{"compound": "rhombohedral Zr3Nb3N4 (zirconium niobium nitride)", "space_group": "R32, #155", "method": "r²SCAN+SOC", "unit cell volume (hexagonal axes) [Å³]": 400.7, "number of formula units Z": 3}